Calculations on tetragonal AgInSe2 (110) with a tetragonal AgInS2 (110) overlayer, fit 2 with r2SCAN+rVV10 (remark: not checked against measurements) yield a valence band offset (AgInS2 relative to AgInSe2) of -0.28 eV and a conduction band offset (AgInS2 relative to AgInSe2) of 0.17 eV.

With r2SCAN+rVV10, we obtain for the (0001) surface of Bi3Te2S [P-3m1] a surface energy σ of 0.1 J/m².

With DFT (r2SCAN), we obtain for C15 Rh2Y a phonon energy ħω below which 50% of the resistivity ρ(77 K) arises of 14 meV.

With DFT (r2SCAN), we obtain for the MgCu4Sn-type Ni4MgY (111) surface (top layer a half-occupied layer of Mg, then Ni) an E_vac − E_F of 3.9 eV.

With HSE06+D3(BJ), we obtain for a neutral Ta vacancy in TaHfTiSe6 [P1] (36-atom supercell, elemental reference states) (remark: doubtful: it includes the strain energy of another functional's geometry) a defect formation enthalpy ΔH_f of 3.7 eV.

Calculations on cubic perovskite strontium germanate with hybrid DFT (HSE06) yield an enthalpy of formation of -2.3 eV/atom.

Calculations on a-Al29.2Nb7.7O63.1 with r2SCAN+rVV10 (remark: a learned potential made the glass) yield a density of 3.75 g/cm³.

With DFT (LDA), we obtain for hcp gallium a N(E) within ~0.2 eV of E_F of 0.376 states/eV per atom and a ⟨v_F⟩ of 16.00 10⁵ m/s.

With r2SCAN with HSE06 band edges, we obtain for K vacancy in K2Na4Be2O5 [P42/mnm] (remark: further charges may be stable) a (0/-1) charge transition level above the VBM of 1.40 eV and a (0/-1) charge transition level below the CBM of 2.74 eV.

Calculations on Bi2CaSb [P4/mmm] with r2SCAN+rVV10 yield an unsigned quadrupole coupling constant (QCC) of Bi of 418 MHz, a maximum bismuth nuclear quadrupole resonance (NQR) frequency of 69.3 MHz, a Sb-site V_zz of 29.4 ×10²¹ V/m², an antimony electric field gradient (EFG) asymmetry parameter of 0.00, an unsigned quadrupole coupling constant (QCC) of Sb of 386 MHz and a maximum antimony nuclear quadrupole resonance (NQR) frequency of 116 MHz.

Calculations on the (110) facet of LiCl (lithium chloride) [P42/mnm] (11.6 Å thick film) with r2SCAN+D4 yield a surface energy σ of 0.6 J/m².

With DFT (r2SCAN), we obtain for InSr2SbO6 [P21/c] a stiffness matrix element C11 of 249 GPa, a stiffness matrix element C12 of 108 GPa, a stiffness matrix element C13 of 113 GPa, a stiffness matrix element C22 of 243 GPa, a stiffness matrix element C23 of 96.4 GPa and a stiffness matrix element C33 of 253 GPa.